Compound	Symmetry	System	Method	Remark	Result
CuRu2OI6	P2/m	-	r²SCAN+rVV10	the magnetic order is undecided	largest atomic magnetic moment 0.59 μB; magnetization 0.00 T; magnitude of the spin polarisation of the Fermi-level density of states 2 %
Mo3Zn	Pm-3n	(321) slab	r²SCAN	-	surface energy per unit area 2.90 J/m²
Ca3AlSb3	Pnma	-	r²SCAN+rVV10	-	E_f -1.02 eV atom⁻¹
SrHf4(PO4)6	R-3	-	r²SCAN shifted to the HSE06 gap	-	n_o(589 nm) 1.65; index of refraction for c-polarized light (589 nm) 1.67
V8Zn	I4/mmm	Mo(V) center (next to 12 V and 2 Zn), 1 of 24 replaced	r²SCAN	-	D(E) averaged from about 0.4 eV below to about 0.4 eV above E_F 1.183 states/eV per atom
a-S19Se74Sn7	-	-	r²SCAN	a learned potential made the glass	DC dielectric constant 7.706
MgCuIn2	Cmcm	-	r²SCAN	-	plasma frequency ω_p 6.30 eV; rms band velocity at the Fermi level 11.1 ×10⁵ m/s; λ × ρ_0 14.5 ×10⁻¹⁶ Ω m²; minimum unscreened plasma frequency 5.29 eV; Drude plasma energy (maximum over directions) 6.76 eV; ρ × λ (best axis) 12.5 ×10⁻¹⁶ Ω m²
ZnB2GeO6	R-3	-	AM05	-	CBM effective mass 0.65 m_e
a-La2O3-HfO2-ZrO2 (37.2 mol% HfO2 and 24.8 mol% ZrO2, balance La2O3)	-	-	r²SCAN with HSE06's shift	a learned potential made the glass	theoretical Tauc gap 5.248 eV; optical constant n at 633 nm 2.073
ordered GeTe0.25Se0.75	Pmn2_1	(100) slab, Ge2Se2 termination above Ge2TeSe, from the bulk band edges	r²SCAN+rVV10	-	E_vac − E_VBM 4.54 eV
TiCoSi	C2/m	-	r²SCAN	-	D_calc 5.239 g/cm³; average nearest-neighbor distance ⟨d_NN⟩ 2.374 angstrom; average distance d_avg from Ti to the 10 nearest atoms 2.680 angstrom
Ti2VPd	Ama2	-	r²SCAN with spin–orbit coupling	-	magnetic anisotropy constant K 0.26 MJ/m³; magnetic anisotropy ΔE 0.10 meV per magnetic atom